Simulation summary

Task: estimate the PET-OMat-S (machine-learned potential) result for MnRuCo$_3$Ni$_3$ in Amm2.
Answer: arithmetic mean of the Voigt and Reuss shear moduli 86.40 GPa, aggregate Young's modulus Y (VRH) 219.7 GPa, Poisson's ratio ν$_H$ in the Hill approximation 0.272, v$_L$ (polycrystal) 5.469 km/s, transverse elastic wave velocity in the polycrystal 3.063 km/s and Debye temperature (elastic) 450.1 K

Task: estimate the PET-OMat-S (machine-learned potential) result for ZnSnO3 in C2/m.
Answer: arithmetic mean of the Voigt and Reuss shear moduli 51.64 GPa, aggregate Young's modulus Y (VRH) 135.8 GPa, Poisson's ratio ν$_H$ in the Hill approximation 0.314, v$_L$ (polycrystal) 5.625 km/s, transverse elastic wave velocity in the polycrystal 2.927 km/s and Debye temperature (elastic) 417.0 K

Task: estimate the MACE-MPA-0 (machine-learned potential) result for V$_2$Al in I4/mmm.
Answer: arithmetic mean of the Voigt and Reuss shear moduli 70.55 GPa, aggregate Young's modulus Y (VRH) 181.7 GPa, second-order elastic constant C$_{11}$ 205.9 GPa, second-order elastic constant C$_{12}$ 131.1 GPa, second-order elastic constant C$_{13}$ 103.8 GPa and second-order elastic constant C$_{33}$ 197.1 GPa

Q: What does r²SCAN give for Co$_5$Al in P4/mmm (remark: doubtful: the cell is unstable against strain in DFT)?
A: The arithmetic mean of the Voigt and Reuss shear moduli is 103.1 GPa, the aggregate Young's modulus Y (VRH) is 261.4 GPa, the second-order elastic constant C$_{11}$ is 263.6 GPa, the second-order elastic constant C$_{12}$ is 146.1 GPa, the second-order elastic constant C$_{13}$ is 151.2 GPa and the second-order elastic constant C$_{33}$ is 265.9 GPa.

Task: estimate the MACE-MPA-0 (machine-learned potential) result for CoZnSi in P2$_1$/m.
Answer: arithmetic mean of the Voigt and Reuss shear moduli 59.60 GPa, aggregate Young's modulus Y (VRH) 152.9 GPa, Poisson's ratio ν$_H$ in the Hill approximation 0.283, v$_L$ (polycrystal) 5.718 km/s, transverse elastic wave velocity in the polycrystal 3.146 km/s and Debye temperature (elastic) 433.1 K

Task: estimate the EAM (force field) result for Zr$_2$Fe$_3$Ni in R$\bar{3}$m (remark: not the ground state).
Answer: arithmetic mean of the Voigt and Reuss shear moduli 92.02 GPa, aggregate Young's modulus Y (VRH) 237.8 GPa, second-order elastic constant C$_{11}$ 305.5 GPa, second-order elastic constant C$_{12}$ 127.2 GPa, second-order elastic constant C$_{13}$ 127.4 GPa and second-order elastic constant C$_{33}$ 343.6 GPa

Task: estimate the SevenNet-l3i5 (machine-learned potential) result for BaCa$_3$O$_4$ in Pm$\bar{3}$m (constrained to the SrCa$_3$O$_4$ lattice).
Answer: arithmetic mean of the Voigt and Reuss shear moduli 62.07 GPa, aggregate Young's modulus Y (VRH) 159.5 GPa, second-order elastic constant C$_{11}$ 254.9 GPa, second-order elastic constant C$_{12}$ 58.14 GPa, second-order elastic constant C$_{44}$ 45.19 GPa and Poisson's ratio ν$_H$ in the Hill approximation 0.285

Q: What does GGA-PBEsol give for Cs2BaCaZnSe4 in Cm?
A: The arithmetic mean of the Voigt and Reuss shear moduli is 9.50 GPa, the aggregate Young's modulus Y (VRH) is 24.26 GPa, the maximum zone-centre vibrational frequency of the computational cell is 259.6 1/cm, the Cs$_2$BaZn$_2$Se$_4$–Cs$_2$BaCa$_2$Se$_4$ mixing energy (C2/m endmembers as reference) is 6.326 meV atom⁻¹, the Poisson's ratio ν$_H$ in the Hill approximation is 0.277 and the v$_L$ (polycrystal) is 2.660 km/s.

Task: estimate the MACE-MPA-0 (machine-learned potential) result for YPt6Sb in P4/mmm.
Answer: arithmetic mean of the Voigt and Reuss shear moduli 47.35 GPa, aggregate Young's modulus Y (VRH) 131.5 GPa, second-order elastic constant C$_{11}$ 268.9 GPa, second-order elastic constant C$_{12}$ 154.1 GPa, second-order elastic constant C$_{13}$ 169.6 GPa and second-order elastic constant C$_{33}$ 250.7 GPa

Task: estimate the PET-MAD-S 1.6 (machine-learned potential) result for Pt10SnPb in Pmmm.
Answer: arithmetic mean of the Voigt and Reuss shear moduli 42.54 GPa, aggregate Young's modulus Y (VRH) 118.7 GPa, Poisson's ratio ν$_H$ in the Hill approximation 0.396, v$_L$ (polycrystal) 3.568 km/s, transverse elastic wave velocity in the polycrystal 1.484 km/s and Debye temperature (elastic) 197.1 K

Task: estimate the MACE-MPA-0 (machine-learned potential) result for Ta$_4$VCr$_5$ in P4/mmm.
Answer: arithmetic mean of the Voigt and Reuss shear moduli 85.95 GPa, aggregate Young's modulus Y (VRH) 230.2 GPa, second-order elastic constant C$_{11}$ 437.9 GPa, second-order elastic constant C$_{12}$ 135.8 GPa, second-order elastic constant C$_{13}$ 140.9 GPa and second-order elastic constant C$_{33}$ 433.2 GPa

Task: estimate the GGA-PBEsol result for HfSiSe in P4/nmm.
Answer: arithmetic mean of the Voigt and Reuss shear moduli 86.66 GPa, aggregate Young's modulus Y (VRH) 211.8 GPa, second-order elastic constant C$_{11}$ 239.3 GPa, second-order elastic constant C$_{12}$ 78.95 GPa, second-order elastic constant C$_{13}$ 87.62 GPa and second-order elastic constant C$_{33}$ 169.2 GPa